Calculated properties

We ran HSEsol on K3MgCoBiO6 (space group C2) (remark: another spin order may be lower) and found that its magnetic moment is 3.0 μB/formula unit. When Y2MnO4(AsO4) (space group I-4m2) is calculated with r²SCAN+U, the magnetic moment is 0.00 μB/formula unit. When PdVO4 (space group I4_1md) is calculated with r²SCAN+rVV10, the magnetic moment is 0.00 μB/formula unit. When NaMgZnAlS4 (space group I-4) is calculated with PBE0, the magnetic moment is 0.00 μB/formula unit.